Simulation summary

- TaRhCo [P6₃/mmc]: MGGAC density of states within about 0.2 eV of the Fermi level 0.935 states/eV per atom
- CaSc₃(BO₃)₄ [R32]: r²SCAN bulk modulus 141 GPa
- Rb₃Ag₂HP₄O₁₄ [P1̄]: HSE06 theoretical least direct gap 2.44 eV
- Ag₃SbSe₂S₂ [C2]: HSE06 theoretical band gap 1.1 eV